DFT results

Crystal & Symmetry & Functional & Remark & Result \\
\hline
Ag$_{3}$TaTe$_{2}$Se$_{2}$ & Cmm2, No. 35 & r²SCAN+SOC & - & a-axis Seebeck coefficient α$_{a}$ (undoped, T = 900 K) 440 uV/K; intrinsic Seebeck coefficient along the b axis at 900 K 468 uV/K; c-axis Seebeck coefficient α$_{c}$ (undoped, T = 900 K) 398 uV/K \\
BaAg2SnSe3S & P1 & r²SCAN+SOC & The undoped crystal's own electrons and holes change the coefficient by 10 μV/K or more up to 10¹⁸ per cm³ at 600 K and up to 10¹⁹ at 900 K, and the second set's often at heavier doping and lower temperature too. Those values hang on the gap, and on giving electrons and holes the same relaxation time. r2SCAN usually makes a gap too narrow. HSE06 gives these bands a gap of 0.98 eV & Seebeck coefficient at zero doping and T = 300 K -143 uV/K; Seebeck coefficient at zero doping and T = 600 K -68 uV/K; Seebeck coefficient at zero doping and T = 900 K -12 uV/K \\
Pb$_{3}$SnTe$_{4}$ & P4/mmm, No. 123 & r²SCAN+SOC & The undoped crystal's own electrons and holes change the coefficient by 10 μV/K or more up to 10¹⁹ per cm³ at 300 K, up to 10¹⁹ at 600 K and up to 10²⁰ at 900 K, and the second set's often at heavier doping and lower temperature too. Those values, of which some even have their sign reversed, hang on the gap, and on giving electrons and holes the same relaxation time. r2SCAN usually makes a gap too narrow. HSE06 gives these bands a gap of 0.06 eV & a-axis Seebeck coefficient α$_{a}$ (undoped, T = 300 K) -27 uV/K; a-axis Seebeck coefficient α$_{a}$ (undoped, T = 600 K) -18 uV/K; a-axis Seebeck coefficient α$_{a}$ (undoped, T = 900 K) -13 uV/K; c-axis Seebeck coefficient α$_{c}$ (undoped, T = 300 K) 1 uV/K; c-axis Seebeck coefficient α$_{c}$ (undoped, T = 600 K) -2 uV/K; c-axis Seebeck coefficient α$_{c}$ (undoped, T = 900 K) -7 uV/K \\
Hf2SeS3 & P-3m1 & r²SCAN+SOC & The undoped crystal's own electrons and holes change the coefficient by 10 μV/K or more up to 10¹⁸ per cm³ at 900 K, and the second set's often at heavier doping and lower temperature too. Those values hang on the gap, and on giving electrons and holes the same relaxation time. r2SCAN usually makes a gap too narrow. HSE06 gives these bands a gap of 1.44 eV & Seebeck coefficient at zero doping and T = 600 K 31 uV/K; Seebeck coefficient at zero doping and T = 900 K 32 uV/K \\
MgSb$_{2}$Se$_{4}$ & C2/m, No. 12 & r²SCAN+SOC & The undoped crystal's own electrons and holes change the coefficient by 10 μV/K or more up to 10¹⁸ per cm³ at 900 K, and the second set's often at heavier doping and lower temperature too. Those values hang on the gap, and on giving electrons and holes the same relaxation time. r2SCAN usually makes a gap too narrow. HSE06 gives these bands a gap of 1.21 eV & Seebeck coefficient at zero doping and T = 600 K -335 uV/K; Seebeck coefficient at zero doping and T = 900 K -236 uV/K \\
Pb$_{2}$AuI$_{7}$ & P-1, No. 2 & r²SCAN+SOC & The undoped crystal's own electrons and holes change the coefficient by 10 μV/K or more up to 10¹⁸ per cm³ at 600 K and up to 10¹⁹ at 900 K, and the second set's often at heavier doping and lower temperature too. Those values, of which some even have their sign reversed, hang on the gap, and on giving electrons and holes the same relaxation time. r2SCAN usually makes a gap too narrow. HSE06 gives these bands a gap of 1.29 eV & S (undoped, highest-σ direction, 600 K) -675 uV/K; S (undoped, highest-σ direction, 900 K) -482 uV/K; zero-doping Seebeck coefficient at 600 K in the second most conductive principal direction 466 uV/K; zero-doping Seebeck coefficient at 900 K in the second most conductive principal direction 368 uV/K; thermoelectric power of the undoped crystal along its least conducting principal axis at 600 K 705 uV/K; thermoelectric power of the undoped crystal along its least conducting principal axis at 900 K 548 uV/K \\
TbPdAs & Pnma, No. 62 & r²SCAN+SOC & The undoped crystal's own electrons and holes change the coefficient by 10 μV/K or more up to 10¹⁹ per cm³ at 300 K, up to 10²⁰ at 600 K and up to 10²⁰ at 900 K, and the second set's often at heavier doping and lower temperature too. Those values, of which some even have their sign reversed, hang on the overlap, and on giving electrons and holes the same relaxation time. r2SCAN can close a real gap. In the DFT code and without spin-orbit coupling, HSE06 gives these bands no gap & c-axis Seebeck coefficient α$_{c}$ (undoped, T = 300 K) -73 uV/K; c-axis Seebeck coefficient α$_{c}$ (undoped, T = 600 K) -70 uV/K; c-axis Seebeck coefficient α$_{c}$ (undoped, T = 900 K) -75 uV/K \\
CuH & P6$_{3}$mc, No. 186 & r²SCAN+SOC & The undoped crystal's own electrons and holes change the coefficient by 10 μV/K or more up to 10¹⁸ per cm³ at 600 K and up to 10¹⁹ at 900 K, and the second set's often at heavier doping and lower temperature too. Those values hang on the gap, and on giving electrons and holes the same relaxation time. r2SCAN usually makes a gap too narrow. HSE06 gives these bands a gap of 1.46 eV & Seebeck coefficient at zero doping and T = 600 K -70 uV/K; Seebeck coefficient at zero doping and T = 900 K -47 uV/K \\
Bi4Se5S & C2/m & HSE06+SOC & - & Seebeck coefficient at zero doping and T = 300 K -78 uV/K; Seebeck coefficient at zero doping and T = 600 K -97 uV/K; Seebeck coefficient at zero doping and T = 900 K -106 uV/K \\
CuAlZrS$_{4}$ & Imma, No. 74 & r²SCAN+SOC & The undoped crystal's own electrons and holes change the coefficient by 10 μV/K or more up to 10¹⁸ per cm³ at 300 K, up to 10¹⁹ at 600 K and up to 10²⁰ at 900 K, and the second set's often at heavier doping and lower temperature too. Those values, of which some even have their sign reversed, hang on the gap, and on giving electrons and holes the same relaxation time. r2SCAN usually makes a gap too narrow. HSE06 gives these bands a gap of 0.86 eV & a-axis Seebeck coefficient α$_{a}$ (undoped, T = 300 K) -245 uV/K; a-axis Seebeck coefficient α$_{a}$ (undoped, T = 600 K) -119 uV/K; a-axis Seebeck coefficient α$_{a}$ (undoped, T = 900 K) -95 uV/K; intrinsic Seebeck coefficient along the b axis at room temperature -102 uV/K; intrinsic Seebeck coefficient along the b axis at 600 K -27 uV/K; intrinsic Seebeck coefficient along the b axis at 900 K -31 uV/K \\
La2N2S & C2/c & r²SCAN+SOC & The undoped crystal's own electrons and holes change the coefficient by 10 μV/K or more up to 10¹⁹ per cm³ at 900 K, and the second set's often at heavier doping and lower temperature too. Those values hang on the gap, and on giving electrons and holes the same relaxation time. r2SCAN usually makes a gap too narrow. HSE06 gives these bands a gap of 1.26 eV & S (undoped, highest-σ direction, 600 K) 418 uV/K; S (undoped, highest-σ direction, 900 K) 343 uV/K; zero-doping Seebeck coefficient at 600 K in the second most conductive principal direction -501 uV/K; zero-doping Seebeck coefficient at 900 K in the second most conductive principal direction -372 uV/K; thermoelectric power of the undoped crystal along its least conducting principal axis at 600 K -697 uV/K; thermoelectric power of the undoped crystal along its least conducting principal axis at 900 K -499 uV/K \\
WS$_{2}$ & P-6m2, No. 187 & HSE06+SOC & - & Seebeck coefficient at zero doping and T = 900 K -168 uV/K \\
ordered AgGa$_{0.5}$Al$_{0.5}$Se$_{2}$ & I-4, No. 82 & r²SCAN+SOC & - & a-axis Seebeck coefficient α$_{a}$ (undoped, T = 900 K) -570 uV/K; c-axis Seebeck coefficient α$_{c}$ (undoped, T = 900 K) -586 uV/K \\
CaAg2S2 & P-3m1 & r²SCAN+SOC & - & Seebeck coefficient at zero doping and T = 900 K -444 uV/K \\
Ba2ZnBiAs & P21/m & r²SCAN+SOC & The undoped crystal's own electrons and holes change the coefficient by 10 μV/K or more up to 10¹⁸ per cm³ at 600 K and up to 10¹⁹ at 900 K, and the second set's often at heavier doping and lower temperature too. Those values hang on the gap, and on giving electrons and holes the same relaxation time. r2SCAN usually makes a gap too narrow. HSE06 gives these bands a gap of 0.57 eV & S (undoped, highest-σ direction, 300 K) 406 uV/K; S (undoped, highest-σ direction, 600 K) 214 uV/K; S (undoped, highest-σ direction, 900 K) 138 uV/K; zero-doping Seebeck coefficient at 600 K in the second most conductive principal direction -48 uV/K; zero-doping Seebeck coefficient at 900 K in the second most conductive principal direction -22 uV/K \\
La$_{2}$Ag$_{2}$O$_{2}$SeS & P4mm, No. 99 & r²SCAN+SOC & - & a-axis Seebeck coefficient α$_{a}$ (undoped, T = 900 K) -348 uV/K; c-axis Seebeck coefficient α$_{c}$ (undoped, T = 900 K) -700 uV/K \\
Y$_{3}$Pd$_{2}$Si$_{3}$ & Cmcm, No. 63 & r²SCAN+SOC & The undoped crystal's own electrons and holes change the coefficient by 10 μV/K or more up to 10²¹ per cm³ at 300 K, up to 10²¹ at 600 K and up to 10²¹ at 900 K, and the second set's often at heavier doping and lower temperature too. Those values hang on the overlap, and on giving electrons and holes the same relaxation time. HSE06 gives these bands no gap & c-axis Seebeck coefficient α$_{c}$ (undoped, T = 300 K) -3 uV/K \\
TmH3 & P-3c1 & HSE & - & a-axis Seebeck coefficient α$_{a}$ (undoped, T = 300 K) 11 uV/K; a-axis Seebeck coefficient α$_{a}$ (undoped, T = 600 K) 8 uV/K; a-axis Seebeck coefficient α$_{a}$ (undoped, T = 900 K) 8 uV/K; c-axis Seebeck coefficient α$_{c}$ (undoped, T = 300 K) 55 uV/K; c-axis Seebeck coefficient α$_{c}$ (undoped, T = 600 K) 43 uV/K; c-axis Seebeck coefficient α$_{c}$ (undoped, T = 900 K) 37 uV/K \\
RbSc$_{5}$Te$_{8}$ & C2/m, No. 12 & r²SCAN+SOC & The undoped crystal's own electrons and holes change the coefficient by 10 μV/K or more up to 10¹⁹ per cm³ at 600 K and up to 10¹⁹ at 900 K, and the second set's often at heavier doping and lower temperature too. Those values hang on the gap, and on giving electrons and holes the same relaxation time. r2SCAN usually makes a gap too narrow. HSE06 gives these bands a gap of 0.71 eV & S (undoped, highest-σ direction, 300 K) 273 uV/K; S (undoped, highest-σ direction, 600 K) 95 uV/K; S (undoped, highest-σ direction, 900 K) 42 uV/K; zero-doping Seebeck coefficient at room temperature in the second most conductive principal direction 241 uV/K; zero-doping Seebeck coefficient at 600 K in the second most conductive principal direction 199 uV/K; zero-doping Seebeck coefficient at 900 K in the second most conductive principal direction 167 uV/K \\
La$_{6}$Ge$_{3}$S$_{14}$ & P3, No. 143 & HSE06+SOC & - & Seebeck coefficient at zero doping and T = 900 K -630 uV/K \\
ZnSnAsP & R3m, No. 160 & HSE06+SOC & - & Seebeck coefficient at zero doping and T = 300 K -588 uV/K; Seebeck coefficient at zero doping and T = 600 K -298 uV/K; Seebeck coefficient at zero doping and T = 900 K -218 uV/K \\
Si$_{2}$Se & Cmcm, No. 63 & HSE06+SOC & - & c-axis Seebeck coefficient α$_{c}$ (undoped, T = 300 K) -673 uV/K; c-axis Seebeck coefficient α$_{c}$ (undoped, T = 600 K) -371 uV/K; c-axis Seebeck coefficient α$_{c}$ (undoped, T = 900 K) -266 uV/K \\
In$_{2}$AlSb$_{3}$ & I-4m2, No. 119 & HSE06+SOC & - & a-axis Seebeck coefficient α$_{a}$ (undoped, T = 600 K) -442 uV/K; a-axis Seebeck coefficient α$_{a}$ (undoped, T = 900 K) -316 uV/K; c-axis Seebeck coefficient α$_{c}$ (undoped, T = 600 K) -417 uV/K; c-axis Seebeck coefficient α$_{c}$ (undoped, T = 900 K) -280 uV/K \\
Ag$_{2}$HgGeSeS$_{3}$ & Cm, No. 8 & r²SCAN+SOC & The undoped crystal's own electrons and holes change the coefficient by 10 μV/K or more up to 10¹⁹ per cm³ at 600 K and up to 10²⁰ at 900 K, and the second set's often at heavier doping and lower temperature too. Those values, of which some even have their sign reversed, hang on the gap, and on giving electrons and holes the same relaxation time. r2SCAN usually makes a gap too narrow. HSE06 gives these bands a gap of 1.04 eV & Seebeck coefficient at zero doping and T = 300 K -522 uV/K; Seebeck coefficient at zero doping and T = 600 K -244 uV/K; Seebeck coefficient at zero doping and T = 900 K -164 uV/K \\
Ge$_{3}$Te$_{2}$Se & Pmmn, No. 59 & HSE06+SOC & - & a-axis Seebeck coefficient α$_{a}$ (undoped, T = 300 K) 411 uV/K; a-axis Seebeck coefficient α$_{a}$ (undoped, T = 600 K) 276 uV/K; a-axis Seebeck coefficient α$_{a}$ (undoped, T = 900 K) 187 uV/K \\
HfTi$_{2}$Ni$_{3}$PdAs$_{4}$ & Pm, No. 6 & r²SCAN+SOC & The undoped crystal's own electrons and holes change the coefficient by 10 μV/K or more up to 10²⁰ per cm³ at 300 K, up to 10²¹ at 600 K and up to 10²¹ at 900 K, and the second set's often at heavier doping and lower temperature too. Those values, of which some even have their sign reversed, hang on the overlap, and on giving electrons and holes the same relaxation time. r2SCAN can close a real gap. HSE06 gives these bands no gap & S (undoped, highest-σ direction, 300 K) 6 uV/K; S (undoped, highest-σ direction, 600 K) 39 uV/K; S (undoped, highest-σ direction, 900 K) 44 uV/K; zero-doping Seebeck coefficient at room temperature in the second most conductive principal direction -54 uV/K; zero-doping Seebeck coefficient at 600 K in the second most conductive principal direction -70 uV/K; zero-doping Seebeck coefficient at 900 K in the second most conductive principal direction -55 uV/K \\
Ca$_{3}$Ir(CN)$_{3}$ & P6$_{3}$/m, No. 176 & HSE06+SOC & - & Seebeck coefficient at zero doping and T = 900 K -588 uV/K \\
ordered GeTe$_{0.2}$Se$_{0.8}$ & C2/m, No. 12 & HSE06+SOC & - & thermoelectric power of the undoped crystal along its least conducting principal axis at room temperature 338 uV/K; thermoelectric power of the undoped crystal along its least conducting principal axis at 600 K 178 uV/K; thermoelectric power of the undoped crystal along its least conducting principal axis at 900 K 111 uV/K \\
Al$_{2}$GeSe & I-42d, No. 122 & HSE06+SOC & - & Seebeck coefficient at zero doping and T = 900 K -337 uV/K \\
Cs2TeI6 & Fm-3m & r²SCAN+SOC & The undoped crystal's own electrons and holes change the coefficient by 10 μV/K or more up to 10¹⁸ per cm³ at 900 K, and the second set's often at heavier doping and lower temperature too. Those values hang on the gap, and on giving electrons and holes the same relaxation time. r2SCAN usually makes a gap too narrow. HSE06 gives these bands a gap of 1.58 eV & Seebeck coefficient at zero doping and T = 900 K -562 uV/K \\
LuRh$_{3}$C & Pm-3m, No. 221 & HSE06+SOC & - & Seebeck coefficient at zero doping and T = 300 K -11 uV/K; Seebeck coefficient at zero doping and T = 600 K -7 uV/K; Seebeck coefficient at zero doping and T = 900 K 8 uV/K \\
Sb$_{2}$Te$_{2}$Se & R3m, No. 160 & HSE06+SOC & - & c-axis Seebeck coefficient α$_{c}$ (undoped, T = 900 K) 163 uV/K \\